Computed values

crystal & space group & system & functional & Drude plasma frequency calculated with r2SCAN [eV] \\
\hline
MgAg6Sn & Pmm2 & spin-orbit: if heavy & the bands' velocities (r2SCAN, with PBEsol's spin-orbit correction) & 6.83 \\
Zr5ZnSb3 & P63/mcm & - & the bands' velocities (r2SCAN, with PBEsol's spin-orbit correction) & 2.40 \\